First-principles data

Task: estimate the r2SCAN result for RuPSe in P21/c.
Answer: total magnetic moment 0.00 μB/formula unit

Q: What does r2SCAN give for GdPd2Ge in Pnma?
A: The total magnetic moment is 7.2 μB/formula unit.

Q: What does HSE06 give for Ag2Al2TeS3 in C2?
A: The total magnetic moment is 0.00 μB/formula unit.

Task: estimate the rev-vdW-DF2 result for Cu2OBr2 in Pmmm (remark: another spin order may be lower).
Answer: total magnetic moment 1.04 μB/formula unit

Task: estimate the r2SCAN+rVV10 result for TlSb in Pm-3m.
Answer: total magnetic moment 0.00 μB/formula unit

Task: estimate the r2SCAN+rVV10 result for CuAlP2Se6 in P-31c.
Answer: total magnetic moment 0.00 μB/formula unit

Task: estimate the LDA result for Pd2Ni5 in C2/m (remark: another spin order may be lower).
Answer: total magnetic moment 3.59 μB/formula unit

Q: What does r2SCAN+rVV10 give for Ni3TeO6-type Mn2ScSbO6?
A: The total magnetic moment is 0.00 μB/formula unit.

Q: What does PBEsol give for Ba2Pt4Sb2S in P-3m1?
A: The total magnetic moment is 0.00 μB/formula unit.

Q: What does r2SCAN give for Fe2RhAl2 in I4/mmm (remark: the magnetic order is undecided)?
A: The total magnetic moment is 4.66 μB/formula unit.

Q: What does r2SCAN+rVV10 give for Cs2Rb2CaIn2As4 in Pccm?
A: The total magnetic moment is 0.00 μB/formula unit.

Q: What does PBE give for ScMn6Ge6 in P6/mmm?
A: The total magnetic moment is 0.00 μB/formula unit.

Task: estimate the r2SCAN result for LiPtCrF6 in P-31c (remark: another spin order may be lower).
Answer: total magnetic moment 1.00 μB/formula unit

Q: What does r2SCAN give for LiIr2Sb in Fm-3m?
A: The total magnetic moment is 0.00 μB/formula unit.

Q: What does r2SCAN give for PrNb2Ir2 in I4/mmm (remark: 4f moments left out)?
A: The total magnetic moment is 0.00 μB/formula unit.

Q: What does r2SCAN give for AgRuF7 in P21/c?
A: The total magnetic moment is 0.00 μB/formula unit.

Q: What does r2SCAN give for CeRuB4 in P4/mmm?
A: The total magnetic moment is 0.00 μB/formula unit.

Task: estimate the rev-vdW-DF2 result for Li3SnGe2 in Cmcm.
Answer: total magnetic moment 0.00 μB/formula unit

Q: What does r2SCAN give for ZrMoN2 in Pnma?
A: The total magnetic moment is 0.00 μB/formula unit.

Q: What does LAK give for BaIrAlO6 in P-31m?
A: The total magnetic moment is 0.23 μB/formula unit.

Q: What does r2SCAN+U give for CeAgCl6 in P21/c?
A: The total magnetic moment is 0.00 μB/formula unit.

Q: What does PBEsol give for Zr2Fe3Ga in P63/mmc (remark: other calculations of this phase find no net moment)?
A: The total magnetic moment is 3.45 μB/formula unit.

Q: What does PBE give for tetragonal Ta5Si3?
A: The total magnetic moment is 0.00 μB/formula unit.

Task: estimate the r2SCAN+SOC result for MnIrCoAl in P4/nmm (remark: another spin order may be lower).
Answer: total magnetic moment 4.47 μB/formula unit